DFT results

Compound & Symmetry & Functional & Result \\
\hline
GaAl2P3 & Cc & r2SCAN & mean Bader charge (Ga) 0.92 e; mean Bader charge (Al) 2.19 e; mean Bader charge (P) -1.76 e \\
CsKMnCl$_{4}$ & P2$_{1}$/m & r2SCAN+U+rVV10 & energy above hull 53 meV/atom; density 2.87 g/cm³ \\